HT-LiCoO₂
functional: HSE06
electronic dielectric constant: 4.91
refractive index (RI): 2.22
double refraction: 0.502
reflectivity below the band gap: 0.143
αe: 4.30 Å³ per formula unit